Computed values

* intermetallic SrLa2Ni4Ga2 (#12): r2SCAN volume-specific absorption cross-section σ_abs/V of a small sphere in H₂O (400–700 nm) 18 μm²/μm³, volume-specific absorption cross-section σ_abs/V of a small sphere in H₂O (700–1350 nm) 5.7 μm²/μm³